{"compound": "chalcopyrite CdSiP2", "system": "uniaxial [110] strain of +1.2%", "experimental value": "unstrained CdSiP2 (I-42d): refractive index 3.414 (at 632.8 nm, in the basal plane, 300 K)", "method": "DFT (r2SCAN)", "lowest zone-center optical phonon frequency (negative if imaginary) [cm⁻¹]": 69.33, "mean electronic dielectric constant ε∞": 9.621, "n_avg (long-wavelength limit, mean over directions)": 3.102}
{"compound": "ICl", "space_group": "No. 14", "method": "r2SCAN+rVV10", "n-type DOS effective mass [m_e]": 2.5, "effective density of states for electrons at T = 300 K [cm^-3]": 1e+20, "energy separation between the two lowest conduction bands [eV]": 0.00, "effective mass (holes) [m_e]": 3.9, "density of states effective mass of holes [m_e]": 5.8, "effective valence band density of states (300 K) [cm^-3]": 3.5e+20}
{"compound": "ZrHf2SSe5", "space_group": "No. 156", "system": "uniaxial [11-20] strain of -0.5%", "method": "r2SCAN0", "theoretical bandgap [eV]": 1.90}
{"compound": "Cs2ZnCl2Br2", "space_group": "No. 139", "method": "r2SCAN0+SOC", "theoretical bandgap [eV]": 5.23}
{"compound": "Al8SbAs7", "space_group": "No. 216", "system": "point defect V(As), 24g site at (0.5, 0.25, 0.25)", "method": "r2SCAN with HSE06 band edges", "transition level ε(+1/0) measured from the VBM [eV]": 1.06, "donor ionization energy (+1/0) [eV]": 0.60, "acceptor ionization energy (0/−1) [eV]": 1.06, "transition level ε(0/−1) measured down from the CBM [eV]": 0.59}
{"compound": "WS2", "space_group": "No. 190", "method": "HSE06+D3", "magnetic moment [μB/atom]": 0.00}
{"compound": "Pd13Sb2", "space_group": "No. 2", "method": "DFT (r2SCAN)", "Bader partial charge averaged over Pd sites [e]": -0.11, "Bader partial charge averaged over Sb sites [e]": 0.72}
{"compound": "CdSe", "space_group": "No. 176", "method": "r2SCAN+rVV10", "mean Bader atomic volume of cadmium [Å^3]": 22.9, "mean Bader atomic volume of selenium [Å^3]": 37.2}